Simulation summary

Li3H3I2ClBr3 (Cm, No. 8) | r²SCAN | unit cell volume (24 atoms) 621.5 Å³ | volume per atom 25.90 Å³
Ti7NbN8 (C2/m, No. 12) | GFN1-xTB (tight binding) | unit-cell volume (Z = 2) 275.5 Å³
LiMnAs (P4/nmm, No. 129) | r²SCAN | volume of the unit cell (6 atoms) 108.9 Å³
CrB4 (Pnnm) | MACE-MPA-0 (machine-learned potential) | unit cell volume 74.70 Å³ | number of atoms in the cell 10 | volume per atom 7.470 Å³
Ti3Co2Au3 (P-62m) | GGA-PBEsol | unit cell volume (8 atoms) 116.6 Å³ | volume per atom 14.58 Å³
Mo2O3 (R-3c, No. 167) | r2SCAN+U+rVV10 | unit cell volume (hexagonal axes) 358.2 Å³ | number of atoms in the cell 30
BiPS4 (Ibca, No. 73) | revPBE+D3 | volume of the conventional unit cell (Z = 16) 2150 Å³ | volume per atom 22.40 Å³
zinc-blende CuCl (F-43m, No. 216) | vdW-DF2 | volume of the conventional unit cell 176.8 Å³ | number of formula units Z 4 | volume per atom 22.10 Å³